Simulation summary

compound; method; remark; unit cell volume (56 atoms) [Å³]
cubic Co3O4; DFT (PBEsol); not the ground state; 508.6